DFT results

[LDA] 1T-TaSe₂: electronic density of states near the Fermi level (within about 0.2 eV) = 0.535 states/eV per atom, average electron speed at the Fermi level = 5.110 10⁵ m/s
[PBEsol] RhPt₄, (110) surface slab, approx. thickness: 9 Å, orientation: {210} (parent cubic basis): electronic density of states near the Fermi level (within about 0.2 eV) = 1.731 states/eV per atom
[r²SCAN] RbCO₃ in R-3c, (11-20) in-plane biaxial strain of -1.2% (remark: doubtful: the average over energy may be far from the value at the Fermi level itself, and can even change the other way): electronic density of states near the Fermi level (within about 0.2 eV) = 1.103 states/eV per atom
[PBEsol] NbMo, (110) film, about 9 Å thick, with Ta for the outermost Nb: electronic density of states near the Fermi level (within about 0.2 eV) = 0.932 states/eV per atom
[PBEsol] Sc₅Ru₄Au in P4/mmm, (101)-oriented surface, t_film = 9.4 Å: electronic density of states near the Fermi level (within about 0.2 eV) = 0.788 states/eV per atom
[r2SCAN+SOC] In₂PSb in P-4m2, pressure: 6 GPa: electronic density of states near the Fermi level (within about 0.2 eV) = 0.346 states/eV per atom, average electron speed at the Fermi level = 10.68 10⁵ m/s
[LDA] NbRuIr₂ in P4/mmm: electronic density of states near the Fermi level (within about 0.2 eV) = 0.648 states/eV per atom, average electron speed at the Fermi level = 5.441 10⁵ m/s
[HSE06] IrPtNi₃Al₅ in P4mm: electronic density of states near the Fermi level (within about 0.2 eV) = 0.272 states/eV per atom
[HISS] BaY₃Ru in Pmma, (001)-oriented surface, t_film = 19.9 Å: electronic density of states near the Fermi level (within about 0.2 eV) = 0.854 states/eV per atom
[PBEsol] Sr₂Au in Fm-3m: electronic density of states near the Fermi level (within about 0.2 eV) = 1.016 states/eV per atom, average electron speed at the Fermi level = 3.712 10⁵ m/s, G_Hill = 6.28 GPa, Young's modulus E in the Hill approximation = 17.46 GPa, elastic constant C11 = 54.77 GPa, elastic constant C12 = 12.50 GPa
[HSE06] Mg₂YPd in Cmcm, (001)-oriented surface, t_film = 8.2 Å: electronic density of states near the Fermi level (within about 0.2 eV) = 0.508 states/eV per atom
[TM] MoRh₄ in I4/mmm (remark: doubtful): electronic density of states near the Fermi level (within about 0.2 eV) = 1.102 states/eV per atom